crystal, space group, system, theory, result
tetragonal Al2LiY3, No. 123, -, DFT (PBEsol), second-order elastic constant C44 48.28 GPa; ν_VRH 0.235; longitudinal wave velocity of the polycrystalline aggregate 4.822 km/s; transverse elastic wave velocity in the polycrystal 2.838 km/s; elastic Debye temperature θD 327.3 K
tetragonal AlAgMg2Te4, No. 121, -, MACE-MPA-0 (machine-learned potential), second-order elastic constant C44 18.79 GPa; ν_VRH 0.348; longitudinal wave velocity of the polycrystalline aggregate 3.507 km/s; transverse elastic wave velocity in the polycrystal 1.694 km/s; elastic Debye temperature θD 176.7 K
tetragonal AlNb2, No. 139, using the Nb2In cell parameters, PET-OMAD-S (machine-learned potential), second-order elastic constant C44 50.03 GPa; ν_VRH 0.317; longitudinal wave velocity of the polycrystalline aggregate 4.887 km/s; transverse elastic wave velocity in the polycrystal 2.528 km/s; elastic Debye temperature θD 316.6 K
tetragonal Ti3Ca4O10, No. 139, -, rigid-ion Morse (force field), second-order elastic constant C44 88.60 GPa; ν_VRH 0.270; longitudinal wave velocity of the polycrystalline aggregate 8.497 km/s; transverse elastic wave velocity in the polycrystal 4.766 km/s; elastic Debye temperature θD 693.0 K
trigonal Al10TaW, No. 149, -, EAM (force field), second-order elastic constant C44 13.77 GPa; ν_VRH 0.375; longitudinal wave velocity of the polycrystalline aggregate 4.269 km/s; transverse elastic wave velocity in the polycrystal 1.907 km/s; elastic Debye temperature θD 249.8 K
tetragonal Y2EuO4I, No. 123, -, r2SCAN meta-GGA, second-order elastic constant C44 2.74 GPa; maximum spin magnetic moment on a single atom 6.073 Bohr magnetons; ν_VRH 0.343
tetragonal Ga2CuPSe2, No. 119, -, PET-MAD-S 1.6 (machine-learned potential), second-order elastic constant C44 44.42 GPa; ν_VRH 0.287; longitudinal wave velocity of the polycrystalline aggregate 4.717 km/s; transverse elastic wave velocity in the polycrystal 2.577 km/s; elastic Debye temperature θD 308.6 K
AgLiAl2Se4, I-4, -, DFT (PBEsol), second-order elastic constant C44 24.83 GPa; max. Γ phonon freq. (computed cell) 362.5 cm^-1; ν_VRH 0.337; longitudinal wave velocity of the polycrystalline aggregate 4.112 km/s; transverse elastic wave velocity in the polycrystal 2.041 km/s; elastic Debye temperature θD 238.3 K
tetragonal SnGeTe4, No. 112, -, PET-OMat-S (machine-learned potential), second-order elastic constant C44 13.73 GPa; ν_VRH 0.217; longitudinal wave velocity of the polycrystalline aggregate 2.368 km/s; transverse elastic wave velocity in the polycrystal 1.424 km/s; elastic Debye temperature θD 140.0 K
K2H6GeO6, R-3, -, MACE-MPA-0 (machine-learned potential), second-order elastic constant C44 18.46 GPa; ν_VRH 0.366; longitudinal wave velocity of the polycrystalline aggregate 4.254 km/s; transverse elastic wave velocity in the polycrystal 1.956 km/s; elastic Debye temperature θD 299.7 K
rhombohedral AlGa7As7Sb, No. 160, -, PET-MAD-S 1.6+D3(BJ) (machine-learned potential), second-order elastic constant C44 35.32 GPa; ν_VRH 0.245; empirically predicted hardness HV 5.939 GPa; longitudinal wave velocity of the polycrystalline aggregate 4.735 km/s; transverse elastic wave velocity in the polycrystal 2.750 km/s; elastic Debye temperature θD 318.6 K
rhombohedral GaIn4N2Sb3, No. 160, -, PET-OMat-S (machine-learned potential), second-order elastic constant C44 14.80 GPa; ν_VRH 0.368; longitudinal wave velocity of the polycrystalline aggregate 3.296 km/s; transverse elastic wave velocity in the polycrystal 1.506 km/s; elastic Debye temperature θD 170.4 K
tetragonal AlInB2Sb4, No. 121, -, DFT (PBEsol), second-order elastic constant C44 44.12 GPa; ν_VRH 0.275; empirically predicted hardness HV 5.338 GPa; longitudinal wave velocity of the polycrystalline aggregate 4.532 km/s; transverse elastic wave velocity in the polycrystal 2.524 km/s; elastic Debye temperature θD 288.8 K
rhombohedral In7NP6, No. 160, -, MACE-MPA-0 (machine-learned potential), second-order elastic constant C44 24.68 GPa; ν_VRH 0.324; empirically predicted hardness HV 4.243 GPa; longitudinal wave velocity of the polycrystalline aggregate 4.764 km/s; transverse elastic wave velocity in the polycrystal 2.433 km/s; elastic Debye temperature θD 277.3 K
SrCaAu2Ga2, P-3m1, -, PET-OMAD-S (machine-learned potential), second-order elastic constant C44 23.79 GPa; ν_VRH 0.303; longitudinal wave velocity of the polycrystalline aggregate 3.362 km/s; transverse elastic wave velocity in the polycrystal 1.787 km/s; elastic Debye temperature θD 210.5 K
CaSnTeO6, P312, -, MACE-MPA-0 (machine-learned potential), second-order elastic constant C44 39.48 GPa; ν_VRH 0.282; longitudinal wave velocity of the polycrystalline aggregate 5.654 km/s; transverse elastic wave velocity in the polycrystal 3.114 km/s; elastic Debye temperature θD 428.6 K